First-principles data

compound & symmetry & functional & estimated depth of the Ce³⁺ 5d level below the conduction band edge [eV] \\
\hline
LiBaGa2AlN4 & P42/m & r2SCAN+U, at the ground state's structure & 0.80 \\